Simulation summary

Compound	Symmetry	System	Theory	Result
D022 NbAl3	I4/mmm	at 600 K	r2SCAN	median speed (heat carriers along the best direction) 2.8 km/s; median lifetime (heat carriers along the best direction) 4.5 ps
Sr2Mn3Sb2O2	I4/mmm	at 300 K	r2SCAN	median speed (heat carriers along the best direction) 1.6 km/s; median lifetime (heat carriers along the best direction) 7.0 ps
GeTeSe	P1	at 600 K	r2SCAN+rVV10	median speed (heat carriers along the worst direction) 0.98 km/s; median lifetime (heat carriers along the worst direction) 10 ps
Hf2ZrN4	Cmcm	at 600 K	r2SCAN	median speed (heat carriers along the worst direction) 1.9 km/s; median lifetime (heat carriers along the worst direction) 3.6 ps
La₂NSeF	C2/m	calculated at 300 K	r2SCAN	median speed (heat carriers along the best direction) 1.6 km/s; median lifetime (heat carriers along the best direction) 7.7 ps
ZrTe3	P21/m	at 600 K	r2SCAN+rVV10	median speed (heat carriers along the worst direction) 1.1 km/s; median lifetime (heat carriers along the worst direction) 29 ps
InAlSeS₂	Cmc2₁	calculated at 300 K	r2SCAN+rVV10	median speed (heat carriers along the best direction) 1.8 km/s; median lifetime (heat carriers along the best direction) 16 ps
Tl₂MnSnTe₄	I4̄2m	calculated at 300 K	r2SCAN+rVV10	median speed (heat carriers along the best direction) 0.95 km/s; median lifetime (heat carriers along the best direction) 2.6 ps